Computed values

Compound; Space group; System; Theory; Formation energy [eV per atom]; observed
KPt2Si2; I4/mmm; -; r2SCAN; -0.5; -
BeTc2; I4/mcm; -; r2SCAN; -0.3; -
CuO3Ti3; Pm-3m; -; r2SCAN; -1.9; -
indium(I) chloride; Pnma; -; PBE; -0.9; InCl (P213): formation enthalpy = -186 kJ/mol (298 K)
cadmium phosphorus triselenide; P-31m; -; rev-vdW-DF2; -0.3; -
titanium diphosphide; C2/m; -; r2SCAN; -0.7; -
AgAsS2; Cc; -; r2SCAN; -0.1; -
FeAsS; P21; -; r2SCAN; -0.4; -
B2La3N4; Immm; -; PBE; -1.3; -
copper ditelluride; Pnnm; -; r²SCAN+rVV10; 0.0; -
CuHfNaS2Se; Cmcm; -; r2SCAN; -1.3; -
sodium tetrafluoroberyllate; I-42m; -; r²SCAN+rVV10; -3.2; -
Al2Si4Sr; Cmc21; no spin; r²SCAN+D3; -0.2; -
AsNa2Pd; Cmcm; -; r²SCAN+rVV10; -0.5; -
Mo3N4Ti; Pm-3m; -; vdW-DF-cx; -0.7; -
Cr3FO7Re; Amm2; -; r2SCAN; -2.3; -